compound & symmetry & functional & result \\
\hline
PdCoIr$_2$Si$_8$ & R$\bar{3}$m, No. 166 & MACE-MPA-0 (machine-learned potential) & volume of the conventional unit cell (hexagonal axes) 544.9 Å³; number of formula units Z 3 \\
Fe$_2$YB$_6$ & Immm, No. 71 & r2SCAN meta-GGA & volume of the conventional unit cell (18 atoms) 160.2 Å³ \\